| compound | space group | theory | result |
|---|---|---|---|
| LiCAF (LiCAF) | - | PBE+D3 | cell volume V 212.2 Å³; number of atoms in the cell 18 |
| BaMgSe2 | Cmcm | HSE06 | unit cell volume (Z = 4) 476.2 Å³ |